{"formula": "Li₂TiSe₃", "sg": "C2/m, #12", "xc": "r2SCAN+rVV10", "total spin moment per formula unit [μB]": 0.00}
{"formula": "hexagonal perovskite cesium vanadium trichloride", "xc": "PBE0", "remark": "not the ground state", "total magnetic moment per formula unit [μB]": 3.0}
{"formula": "dichromium nitride", "sg": "Pbcn, #60", "xc": "r²SCAN", "total magnetic moment per formula unit [μB]": 0.00}
{"formula": "GaNb₄Te₄Se₄", "sg": "F4̄3m, #216", "xc": "PBE", "total spin moment per formula unit [μB]": 0.88}
{"formula": "WRh", "sg": "Pmma, #51", "xc": "r²SCAN", "net magnetic moment [μB per formula unit]": 0.00}
{"formula": "Ba₃SbN", "sg": "Cmcm, #63", "xc": "r²SCAN", "total magnetic moment [μB per formula unit]": 0.00}
{"formula": "CaMgFeF6", "sg": "P312", "xc": "r²SCAN", "remark": "the magnetic order is undecided", "net magnetic moment [μB/formula unit]": 4.00}
{"formula": "CsLa₅Ge₂Te₄", "sg": "P2₁/m, #11", "xc": "r²SCAN", "total magnetic moment [μB per formula unit]": 0.00}
{"formula": "SrRhPdO₆", "sg": "P312, #149", "xc": "PBEsol", "remark": "other calculations of this phase find no net moment", "total magnetic moment [μB per formula unit]": 2.73}
{"formula": "OsAl2", "sg": "I4/mmm", "xc": "r²SCAN", "net magnetic moment [μB per formula unit]": 0.00}
{"formula": "K₂Ni₄P₃", "sg": "Amm2, #38", "xc": "r2SCAN+rVV10", "magnetic moment [μB/formula unit]": 0.00}
{"formula": "zinc blende aluminum antimonide", "xc": "HSE06+D3", "net moment per formula unit [μB]": 0.00}